According to r2SCAN+rVV10 with HSE06 band edges, N on Se's site in β-SnSe in Cmcm (remark: By its imaginary polar vibration the perfect crystal would distort at 0 K, and these numbers are for the undistorted form) has a transition level above valence band (0/-1) of 0.00 eV and a transition level below conduction band (0/-1) of 0.48 eV.
At the DFT (r2SCAN) level, Co2GaGe in P4/mmm shows an electrons per atom (filled shells, Co 3d) of 8.0, a band centre from the Fermi level (filled shells, Co 3d) of -1.97 eV, an electrons per atom (filled shells, Ga 4s) of 1.1, a band centre from the Fermi level (filled shells, Ga 4s) of -7.84 eV, an electrons per atom (filled shells, Ga 4p) of 2.4 and a band centre from the Fermi level (filled shells, Ga 4p) of -4.74 eV.
According to HSE06 with spin–orbit coupling, p-type carriers in Zr3Ni4Ge4 in Immm has a Seebeck coefficient at 300 K (doping 1e+18 per cm³) of 10 μV/K, a Seebeck coefficient at 300 K (doping 1e+19 per cm³) of 10 μV/K, a Seebeck coefficient at 300 K (doping 1e+20 per cm³) of 11 μV/K and a Seebeck coefficient at 300 K (doping 1e+21 per cm³) of 20 μV/K.
At the r2SCAN+rVV10 level, LuPd (110) (Pm-3m)/Si3N4 (10-10) (P6_3/m) shows a shortest distance across of 2.17 Å and an interface dipole of -2.26 eV.